According to r2SCAN, Ba₂Ge [Pnma] has an elastic tensor component C44 of 9.9 GPa, an elastic tensor component C55 of 13.7 GPa and an elastic tensor component C66 of 18.1 GPa.

At the r2SCAN level, AgGeSbO5 [C2/c] shows an elastic tensor component C46 of 17.0 GPa.

At the r2SCAN level, Pd₄Sn₃Ge [Pm] shows an elastic tensor component C44 of 48.7 GPa, an elastic tensor component C55 of 71.3 GPa, an elastic tensor component C66 of 75.5 GPa, an elastic tensor component C15 of 3.4 GPa, an elastic tensor component C25 of -1.7 GPa and an elastic tensor component C35 of -4.5 GPa.

At the r2SCAN level, LaPdGa2 [Cmmm] shows an elastic tensor component C11 of 160 GPa, an elastic tensor component C12 of 59.6 GPa, an elastic tensor component C13 of 51.7 GPa, an elastic tensor component C22 of 186 GPa, an elastic tensor component C23 of 55.3 GPa and an elastic tensor component C33 of 141 GPa.

According to r2SCAN+U, MgFe₂Cr₃O₈ [Cm] has an elastic tensor component C11 of 284 GPa, an elastic tensor component C12 of 134 GPa, an elastic tensor component C13 of 129 GPa, an elastic tensor component C22 of 307 GPa, an elastic tensor component C23 of 123 GPa and an elastic tensor component C33 of 312 GPa.

At the r2SCAN+rVV10 level, Rb2RuCl4F2 [C2/m] shows an elastic tensor component C11 of 25.2 GPa, an elastic tensor component C12 of 10.0 GPa, an elastic tensor component C13 of 12.1 GPa, an elastic tensor component C22 of 27.1 GPa, an elastic tensor component C23 of 12.8 GPa and an elastic tensor component C33 of 26.4 GPa.

According to r2SCAN, Y₄PtBi [P2₁/m] has an elastic tensor component C44 of 36.7 GPa, an elastic tensor component C55 of 34.8 GPa, an elastic tensor component C66 of 12.4 GPa, an elastic tensor component C15 of -17.0 GPa, an elastic tensor component C25 of -1.1 GPa and an elastic tensor component C35 of 6.8 GPa.

At the r2SCAN+rVV10 level, CsSmZnTe₃ [Cmcm] shows an elastic tensor component C44 of 5.9 GPa, an elastic tensor component C55 of 17.4 GPa and an elastic tensor component C66 of 15.8 GPa.